Calculated properties

Crystal & Space group & System & Method & Remark & Result \\
\hline
rutile stannic oxide & P4$_2$/mnm & complex of a Ta-on-Sn substitution and a vacancy on the Sn sublattice & HSE06 & Ta_Sn–v_Sn(+2) can rearrange into a lower defect; the host may rearrange around Ta_Sn–v_Sn(+2); a lower state of Ta_Sn–v_Sn(+2) may be missing; Ta_Sn–v_Sn can rearrange into a lower defect; v_Sn(0) can rearrange into a lower defect; the host may rearrange around v_Sn(0); v_Sn can rearrange into a lower defect & E$_{bind}$ (Ta$_{\mathrm{Sn}}^{+}$ + V$_{\mathrm{Sn}}^{0}$ + h⁺ → (Ta$_{\mathrm{Sn}}$–V$_{\mathrm{Sn}}$)$^{2+}$, energy cost of separating the pair) 2.79 eV \\
cubic CaF$_2$ (calcium fluoride) & Fm$\bar{3}$m & complex of an O-on-F substitution and a vacancy on the Ca sublattice & HSE06 & O_F–v_Ca can rearrange into a lower defect; the host may rearrange around O_F(+1); the host may rearrange around v_Ca(+1); a lower state of v_Ca(+1) may be missing & E$_{bind}$ (O$_{\mathrm{F}}^{+}$ + V$_{\mathrm{Ca}}^{+}$ → (O$_{\mathrm{F}}$–V$_{\mathrm{Ca}}$)$^{2+}$, energy cost of separating the pair) 2.59 eV \\
monoclinic hafnia & - & complex of a N-on-O substitution and a Sc-on-Hf substitution & r2SCAN & N_O–Sc_Hf(+3) has rearranged away from the named sites & E$_{bind}$ (N$_{\mathrm{O}}^{4+}$ + Sc$_{\mathrm{Hf}}^{-}$ → (N$_{\mathrm{O}}$–Sc$_{\mathrm{Hf}}$)$^{3+}$, energy cost of separating the pair) 1.43 eV \\
bixbyite In2O3 & Ia-3 & Sn on In's site next to interstitial H & HSE06 & - & E$_{bind}$ (Fermi level at the host's own trapped hole's level, energy cost of separating the pair) -0.31 eV; E$_{bind}$ (E$_F$ = E$_v$ + E$_g$/2, energy cost of separating the pair) -0.31 eV; E$_{bind}$ (n-type limit, E$_F$ = E$_c$, energy cost of separating the pair) -0.31 eV; E$_{bind}$ (neutral defects, energy cost of separating the pair) -0.31 eV \\
4H-SiC & P63mc & S on C's site next to interstitial C & HSE06 & S_C–C_i(+3) is lower with its parts further apart; the host may rearrange around S_C–C_i(+3) & E$_{bind}$ (S$_{\mathrm{C}}^{2+}$ + C$_{\mathrm{i}}^{+}$ → (S$_{\mathrm{C}}$–C$_{\mathrm{i}}$)$^{3+}$, energy cost of separating the pair) -1.70 eV \\
beta-Ga2O3 & C2/m & N on O's site next to interstitial Ga & HSE06 & N_O–Ga_i(+4) may not be converged & E$_{bind}$ (Fermi level at the host's own trapped hole's level, energy cost of separating the pair) -3.04 eV \\
cubic diamond (carbon) & - & complex of the vacancy and H in an interstitial position & r2SCAN & - & E$_{bind}$ (V$_{\mathrm{C}}^{0}$ + H$_{\mathrm{i}}^{+}$ → (V$_{\mathrm{C}}$–H$_{\mathrm{i}}$)$^{+}$, energy cost of separating the pair) 5.13 eV; E$_{bind}$ (V$_{\mathrm{C}}^{0}$ + H$_{\mathrm{i}}^{0}$ → (V$_{\mathrm{C}}$–H$_{\mathrm{i}}$)$^{0}$, energy cost of separating the pair) 5.89 eV; E$_{bind}$ (V$_{\mathrm{C}}^{-}$ + H$_{\mathrm{i}}^{0}$ → (V$_{\mathrm{C}}$–H$_{\mathrm{i}}$)$^{-}$, energy cost of separating the pair) 5.79 eV; E$_{bind}$ (V$_{\mathrm{C}}^{-}$ + H$_{\mathrm{i}}^{-}$ → (V$_{\mathrm{C}}$–H$_{\mathrm{i}}$)$^{2-}$, energy cost of separating the pair) 5.27 eV \\
orthorhombic Si$_2$N$_2$O (disilicon dinitride oxide) & Cmc2$_1$ & complex of a B-on-Si substitution and a vacancy on the N sublattice & HSE06 & B_Si–v_N(+2) can rearrange into a lower defect; B_Si–v_N can rearrange into a lower defect; v_N(+3) can rearrange into a lower defect; v_N can rearrange into a lower defect & E$_{bind}$ (p-type limit, E$_F$ = E$_v$, energy cost of separating the pair) 2.90 eV \\
monoclinic ZrO2 & P21/c & C on O's site next to Ta on Zr's site & PBE0 & the host may rearrange around C_O–Ta_Zr(+7); C_O–Ta_Zr(+7) may not be converged; C_O(+6) may not be converged & E$_{bind}$ (C$_{\mathrm{O}}^{6+}$ + Ta$_{\mathrm{Zr}}^{+}$ → (C$_{\mathrm{O}}$–Ta$_{\mathrm{Zr}}$)$^{7+}$, energy cost of separating the pair) -1.01 eV \\
zinc-blende indium(III) phosphide & - & complex of a Cd-on-In substitution and a Si-on-In substitution & r2SCAN & - & E$_{bind}$ (Cd$_{\mathrm{In}}^{-}$ + Si$_{\mathrm{In}}^{+}$ → (Cd$_{\mathrm{In}}$–Si$_{\mathrm{In}}$)$^{0}$, energy cost of separating the pair) 0.32 eV \\
diamond cubic silicon & Fd$\bar{3}$m & complex of N in an interstitial position and N in an interstitial position & r2SCAN & - & E$_{bind}$ (N$_{\mathrm{i}}^{0}$ + N$_{\mathrm{i}}^{0}$ → (N$_{\mathrm{i}}$–N$_{\mathrm{i}}$)$^{0}$, energy cost of separating the pair) 3.86 eV \\
zinc-blende SiGe & - & complex of a C-on-Si substitution and a vacancy on the Ge sublattice, ordered arrangement of the alloy atoms & HSE06 & C_Si–v_Ge(0) can rearrange into a lower defect; C_Si(0) can rearrange into a lower defect; v_Ge(0) can rearrange into a lower defect & E$_{bind}$ (C$_{\mathrm{Si}}^{0}$ + V$_{\mathrm{Ge}}^{0}$ → (C$_{\mathrm{Si}}$–V$_{\mathrm{Ge}}$)$^{0}$, energy cost of separating the pair) 0.27 eV \\
alpha-Al2O3 & R-3c & F on O's site next to F on O's site & HSE06 & - & E$_{bind}$ (F$_{\mathrm{O}}^{+}$ + F$_{\mathrm{O}}^{+}$ → (F$_{\mathrm{O}}$–F$_{\mathrm{O}}$)$^{2+}$, energy cost of separating the pair) -0.40 eV; E$_{bind}$ (F$_{\mathrm{O}}^{-}$ + F$_{\mathrm{O}}^{+}$ → (F$_{\mathrm{O}}$–F$_{\mathrm{O}}$)$^{0}$, energy cost of separating the pair) 1.44 eV; E$_{bind}$ (F$_{\mathrm{O}}^{-}$ + F$_{\mathrm{O}}^{-}$ → (F$_{\mathrm{O}}$–F$_{\mathrm{O}}$)$^{2-}$, energy cost of separating the pair) 1.00 eV \\
beta-silicon nitride & - & complex of a Ge-on-Si substitution and a P-on-Si substitution & HSE06 & Ge_Si–P_Si(-5) has rearranged away from the named sites; some electrons of Ge_Si–P_Si(-5) may be the host's own; Ge_Si–P_Si(-5) may not be converged; some electrons of P_Si(-3) may be the host's own & E$_{bind}$ (n-type limit, E$_F$ = E$_c$, energy cost of separating the pair) -1.57 eV \\
HfZrO$_4$ (HZO) & Pc & complex of an Al-on-Zr substitution and a Sr-on-Hf substitution, ordered arrangement of the alloy atoms & PBE0 & the host may rearrange around Al_Zr–Sr_Hf(0) & E$_{bind}$ (Al$_{\mathrm{Zr}}^{0}$ + Sr$_{\mathrm{Hf}}^{0}$ → (Al$_{\mathrm{Zr}}$–Sr$_{\mathrm{Hf}}$)$^{0}$, energy cost of separating the pair) 1.46 eV \\
alpha-gallium(III) nitride & - & complex of a P-on-N substitution and Li in an interstitial position & r2SCAN & - & E$_{bind}$ (P$_{\mathrm{N}}^{0}$ + Li$_{\mathrm{i}}^{+}$ → (P$_{\mathrm{N}}$–Li$_{\mathrm{i}}$)$^{+}$, energy cost of separating the pair) 0.24 eV \\
B1 magnesia & - & complex of a Ga-on-Mg substitution and a N-on-O substitution & PBE0 & Ga_Mg–N_O(+4) may not be converged & E$_{bind}$ (Ga$_{\mathrm{Mg}}^{+}$ + N$_{\mathrm{O}}^{3+}$ → (Ga$_{\mathrm{Mg}}$–N$_{\mathrm{O}}$)$^{4+}$, energy cost of separating the pair) -0.75 eV \\
cubic yttria & Ia$\bar{3}$ & complex of a Si-on-Y substitution and a vacancy on the O sublattice & r2SCAN & some electrons of Si_Y(-2) may be the host's own & E$_{bind}$ (Si$_{\mathrm{Y}}^{2-}$ + V$_{\mathrm{O}}^{-}$ → (Si$_{\mathrm{Y}}$–V$_{\mathrm{O}}$)$^{3-}$, energy cost of separating the pair) 1.57 eV \\
CuAu-I ordered InGaAs$_2$ & - & complex of a C-on-As substitution and a Si-on-In substitution, ordered arrangement of the alloy atoms & HSE06 & C_As–Si_In(0) can rearrange into a lower defect & E$_{bind}$ (C$_{\mathrm{As}}^{-}$ + Si$_{\mathrm{In}}^{+}$ → (C$_{\mathrm{As}}$–Si$_{\mathrm{In}}$)$^{0}$, energy cost of separating the pair) 0.36 eV \\
hafnon (hafnium orthosilicate) & - & complex of an Al-on-Si substitution and a P-on-Si substitution & HSE06 & Al_Si–P_Si(-4) has rearranged away from the named sites; some electrons of Al_Si–P_Si(-4) may be the host's own; some electrons of P_Si(-3) may be the host's own & E$_{bind}$ (Al$_{\mathrm{Si}}^{-}$ + P$_{\mathrm{Si}}^{3-}$ → (Al$_{\mathrm{Si}}$–P$_{\mathrm{Si}}$)$^{4-}$, energy cost of separating the pair) -0.70 eV \\
wurtzite ZnO & P63mc & Ag on Zn's site next to a vacancy of O & HSE06 & - & E$_{bind}$ (p-type limit, E$_F$ = E$_v$, energy cost of separating the pair) 0.58 eV; E$_{bind}$ (E$_F$ = E$_v$ + E$_g$/2, energy cost of separating the pair) 1.75 eV; E$_{bind}$ (n-type limit, E$_F$ = E$_c$, energy cost of separating the pair) 1.73 eV; E$_{bind}$ (neutral defects, energy cost of separating the pair) 2.21 eV \\
diamond-cubic germanium & Fd$\bar{3}$m & complex of substitutional C and substitutional Sn & r2SCAN & - & E$_{bind}$ (C$_{\mathrm{Ge}}^{0}$ + Sn$_{\mathrm{Ge}}^{0}$ → (C$_{\mathrm{Ge}}$–Sn$_{\mathrm{Ge}}$)$^{0}$, energy cost of separating the pair) 0.33 eV \\
cubic gallium(III) arsenide & - & complex of a Cu-on-Ga substitution and a Si-on-Ga substitution & HSE06 & - & E$_{bind}$ (Cu$_{\mathrm{Ga}}^{-}$ + Si$_{\mathrm{Ga}}^{+}$ → (Cu$_{\mathrm{Ga}}$–Si$_{\mathrm{Ga}}$)$^{0}$, energy cost of separating the pair) 0.39 eV; E$_{bind}$ (Cu$_{\mathrm{Ga}}^{2-}$ + Si$_{\mathrm{Ga}}^{+}$ → (Cu$_{\mathrm{Ga}}$–Si$_{\mathrm{Ga}}$)$^{-}$, energy cost of separating the pair) 0.61 eV \\
wurtzite aluminum nitride & - & complex of a Ge-on-Al substitution and a N interstitial & HSE06 & - & E$_{bind}$ (p-type limit, E$_F$ = E$_v$, energy cost of separating the pair) -1.48 eV; E$_{bind}$ (E$_F$ = E$_v$ + E$_g$/2, energy cost of separating the pair) 0.82 eV; E$_{bind}$ (neutral defects, energy cost of separating the pair) 3.35 eV \\